{"formula": "boron nitride", "sg": "F-43m, #216", "case": "interstitial bromine diffusion, zinc-blende, charge state +1", "xc": "r2SCAN meta-GGA", "migration barrier (in all three dimensions) [eV]": 5.71}
{"formula": "silicon carbide", "case": "interstitial germanium diffusion, 4H, charge state +2", "xc": "r2SCAN meta-GGA", "remark": "this method missed its lab check", "migration barrier (within the (0 0 1) plane) [eV]": 2.06}
{"formula": "magnesium oxide", "sg": "Fm-3m, #225", "case": "interstitial argon diffusion, rock-salt, charge state 0", "xc": "HSE06 hybrid DFT", "migration barrier (in all three dimensions) [eV]": 0.46}
{"formula": "GaSb", "case": "N migration by the interstitial mechanism, zinc-blende, charge -1", "xc": "RPA+ on r²SCAN's orbitals", "remark": "r2SCAN's barrier changed by -0.35 eV from the smaller supercell to the larger, so it may not be converged in the cell's size; The final single points moved r2SCAN's barrier by +0.31 eV, so it depends on the k-points, or on which electronic state a run finds; r2SCAN's gap at that k-point is only 0.47 eV in one structure, and the RPA is unsure at small gaps; r2SCAN's own value at that k-point differs by 0.34 eV from that with the cell's usual sampling, so the defect's levels disperse or its state differs", "migration barrier (in all three dimensions) [eV]": 1.18}
{"formula": "MgIrGa2", "sg": "P21/c, #14", "case": "interstitial magnesium diffusion, path: the easiest", "xc": "HSE06 on a learned potential's paths", "migration barrier [eV]": 0.52}
{"formula": "gallium oxide", "case": "interstitial sulfur diffusion, β-phase, charge state 0", "xc": "HSE06 hybrid DFT", "remark": "this method missed its lab check", "migration barrier (along [0 1 0]) [eV]": 0.47}
{"formula": "hafnium oxide", "case": "hafnium-vacancy-assisted migration of hafnium-site aluminum, monoclinic, charge state -5", "xc": "HSE06 hybrid DFT", "remark": "The guest and the vacancy have formal charges of one sign, so they may repel, and be kept together only by the definition; this method missed its lab check", "migration barrier (along [0 0 1]) [eV]": 2.15}
{"formula": "boron arsenide", "sg": "F-43m, #216", "case": "interstitial sulfur diffusion, zinc-blende, charge state 0", "xc": "HSE06 hybrid DFT", "migration barrier (in all three dimensions) [eV]": 1.17}
{"formula": "titanium dioxide", "case": "interstitial nickel diffusion, rutile, charge state +2, unpaired electrons: 2", "xc": "HSE06 hybrid DFT", "remark": "By the program's test, r2SCAN's top is a crossing of two electronic states, and not a smooth saddle; this method missed its lab check", "migration barrier (along [0 0 1]) [eV]": 0.90}
{"formula": "C", "sg": "Fd-3m", "case": "Sn migration by the interstitial mechanism, diamond-cubic, charge +2", "xc": "r2SCAN meta-GGA", "remark": "r2SCAN's barrier changed by -0.55 eV from the smaller supercell to the larger, so it may not be converged in the cell's size; In r2SCAN a form with the displaced host atom further from the guest, or the host further rearranged, lies up to 0.5 eV below the lowest compact form", "migration barrier (in all three dimensions) [eV]": 4.26}
{"formula": "InGaZnO4", "sg": "P2/m", "case": "N migration by the interstitial mechanism, ordered crystalline, charge -1", "xc": "r2SCAN meta-GGA", "migration barrier (along [0 1 0]) [eV]": 1.14, "upper bound on the migration barrier (within the (0 0 1) plane) [eV]": 1.48, "upper bound on the migration barrier (in all three dimensions) [eV]": 2.47}
{"formula": "silicon", "sg": "Fd-3m, #227", "case": "interstitial hydrogen diffusion, diamond-cubic, charge state -1", "xc": "HSE06 hybrid DFT", "migration barrier (in all three dimensions) [eV]": 0.46}
{"formula": "hafnium silicate", "case": "interstitial titanium diffusion, zircon-type, charge state +4", "xc": "RPA+ on r²SCAN's orbitals", "remark": "r2SCAN's barrier changed by +0.55 eV from the smaller supercell to the larger, so it may not be converged in the cell's size; this method missed its lab check", "migration barrier (along [0 0 1]) [eV]": 1.27}
{"formula": "lanthanum oxide", "case": "interstitial gold diffusion, hexagonal, charge state +1", "xc": "RPA+ on HSE06's orbitals", "remark": "this method missed its lab check", "migration barrier (within the (0 0 1) plane) [eV]": 0.34}
{"formula": "SiGe", "sg": "F-43m, #216", "case": "interstitial vanadium diffusion, ordered zinc-blende, charge state 0, unpaired electrons: 1", "xc": "r2SCAN meta-GGA", "remark": "If the spin changes on the way, to 5 unpaired electrons, the barrier in r2SCAN could be as low as 0.89 eV; If the spin changes on the way, to 5 unpaired electrons, the barrier in HSE06 could be as low as 0.68 eV; If the spin changes on the way, to 3 unpaired electrons, the barrier in r2SCAN could be as low as 1.07 eV; If the spin changes on the way, to 3 unpaired electrons, the barrier in HSE06 could be as low as 0.86 eV", "migration barrier (in all three dimensions) [eV]": 1.38}
{"formula": "La3Ag2Sn", "sg": "Cmmm", "case": "La migration by the vacancy mechanism, path: the easiest", "xc": "r²SCAN on a learned potential's paths", "migration barrier [eV]": 0.43}